Pb2HgO2BrCl (Cm, no. 8) by r²SCAN → hole DOS mass mdh 1.1 m_e, hole effective density of states (Nv) at 300 K 2.8e+19 cm⁻³, energy offset between the first and second valence bands 0.61 eV
Sm(NH2SO3)3·2H2O (P-1, no. 2) by r2SCAN+rVV10 → hole DOS mass mdh 12 m_e, hole effective density of states (Nv) at 300 K 1.1e+21 cm⁻³, energy offset between the first and second valence bands 0.00 eV
FePtBr6 (C2/c, no. 15) by r2SCAN+U+rVV10 → hole DOS mass mdh 9.7 m_e, hole effective density of states (Nv) at 300 K 7.6e+20 cm⁻³, ΔE to next VB (same spin) 0.15 eV
Tl(H2)(SeH) (P2_1/c, no. 14) by r2SCAN+rVV10 → hole DOS mass mdh 3.1 m_e, hole effective density of states (Nv) at 300 K 1.3e+20 cm⁻³, energy offset between the first and second valence bands 0.30 eV
Ge2BrF4 (C2, no. 5) by r2SCAN+rVV10 → hole DOS mass mdh 8.3 m_e, hole effective density of states (Nv) at 300 K 6e+20 cm⁻³, energy offset between the first and second valence bands 0.16 eV
C14H14N2Na2O5 (Pc, no. 7) by r2SCAN+rVV10 → hole DOS mass mdh 5.0 m_e, hole effective density of states (Nv) at 300 K 2.8e+20 cm⁻³, energy offset between the first and second valence bands 0.07 eV